Simulation summary

r²SCAN+rVV10 with HSE06 band edges run on bulk Janus 2H-molybdenum sulfide selenide, S(Mo) defect, at the chemical potential limit most favorable to the defect (remark: further charges may be stable) finished: formation energy at the VBM for charge state +1 = 4.04 eV, formation energy at the VBM for charge state 0 = 3.85 eV, formation energy at the VBM for charge state -1 = 4.60 eV, formation energy at the VBM for charge state -2 = 5.90 eV
r²SCAN with HSE06 band edges run on orthorhombic Y₃O₄Br (Cmcm), Hᵢ defect, at the chemical potential limit most favorable to the defect (remark: further charges may be stable) finished: formation energy at the VBM for charge state +1 = -2.32 eV, formation energy at the VBM for charge state -1 = 5.60 eV
r²SCAN with HSE06 band edges run on orthorhombic Y₂CaS₄ (Pnma), Hᵢ defect, at the chemical potential limit most favorable to the defect finished: formation energy at the VBM for charge state +1 = -0.07 eV, formation energy at the VBM for charge state -1 = 3.74 eV
r²SCAN with HSE06 band edges run on BiInO3 (Pna21), V on In's site, in the growth that favours it most finished: formation energy at the VBM for charge state -4 = 16.10 eV
r²SCAN with HSE06 band edges run on tetragonal chalcocite (copper(I) sulfide), Hᵢ defect, at the chemical potential limit most favorable to the defect finished: formation energy at the VBM for charge state -1 = 3.07 eV
r²SCAN with HSE06 band edges run on monoclinic ordered CuInTe₀.₅S₁.₅ (C2), In(Cu) defect, at the chemical potential limit most favorable to the defect (remark: further charges may be stable) finished: formation energy at the VBM for charge state +2 = -0.45 eV, formation energy at the VBM for charge state +1 = 0.55 eV, formation energy at the VBM for charge state 0 = 1.25 eV
r²SCAN with HSE06 band edges run on monoclinic Bi₂CaO₄ (C2/c), Pb(Bi) defect, 8f position, fractional coordinates 0.08, 0.26, 0.99, synthesis conditions most favouring the defect finished: formation energy at the VBM for charge state 0 = 1.08 eV, formation energy at the VBM for charge state -1 = 2.08 eV
r²SCAN with HSE06 band edges run on orthorhombic HgCu₂SiSe₂S₂ (Fmm2), F(Se) defect, at the chemical potential limit most favorable to the defect (remark: further charges may be stable) finished: formation energy at the VBM for charge state +1 = 0.39 eV, formation energy at the VBM for charge state -1 = 2.99 eV
r²SCAN with HSE06 band edges run on orthorhombic Sr₂PO₃N (Pnma), S(N) defect, at the chemical potential limit most favorable to the defect finished: formation energy at the VBM for charge state -1 = 7.28 eV
r²SCAN with HSE06 band edges run on delafossite copper aluminum oxide (R-3m), Al(Cu) defect, at the chemical potential limit most favorable to the defect finished: formation energy at the VBM for charge state +2 = 2.60 eV, formation energy at the VBM for charge state +1 = 3.67 eV, formation energy at the VBM for charge state 0 = 5.49 eV, formation energy at the VBM for charge state -1 = 8.55 eV, formation energy at the VBM for charge state -2 = 12.12 eV
r²SCAN+rVV10 with HSE06 band edges run on orthorhombic C₈H₆Cl₂O₄ (Pnma), V(C) defect, 8d site (0.01, 0.59, 0.71), in equilibrium with the host's decomposition products finished: formation energy at the VBM for charge state 0 = -0.02 eV
r²SCAN with HSE06 band edges run on monoclinic gallium oxide, Cuᵢ defect, at the chemical potential limit most favorable to the defect finished: formation energy at the VBM for charge state +2 = -1.58 eV, formation energy at the VBM for charge state +1 = -0.30 eV, formation energy at the VBM for charge state 0 = 3.85 eV